compound; space group; case; functional; remark; formation enthalpy [eV atom⁻¹]
monoclinic intermetallic SrIrSn; C2/m, #12; -; r²SCAN; -; -0.6
tetragonal cesium sodium copper oxide (CsNa2CuO2); I4/mmm, #139; -; r²SCAN; -; -1.2
monoclinic GaIn5P4Sb2; Cm, #8; -; MS-PBEl; doubtful: it includes the strain energy of another functional's geometry; -0.1
rhombohedral FITeZr; R3m, #160; R3m ordering, 55% unlike pairs; PET-MAD-S 1.6+D3(BJ) (machine-learned potential); -; -2.0
CsCl-type MgPd; Pm-3m, #221; -; r²SCAN; -; -0.7
Mn2Pd9Ag; P4/mmm; -; r²SCAN; -; -0.3
MgMnTe2; P-4m2; -; r2SCAN+rVV10; -; -0.8
monoclinic AgO3Se; P21/m, #11; -; r²SCAN; -; -0.4
tetragonal intermetallic SrAuZn2In; I4mm, #107; -; r²SCAN; -; -0.4
Mg2Ti2Ir3; R-3m; -; r²SCAN; -; -0.7
tetragonal intermetallic YAgAu; P4/nmm, #129; -; r²SCAN; -; -0.6
Cs2ZnGe3Te8; P212121; -; r2SCAN+D3; -; -0.5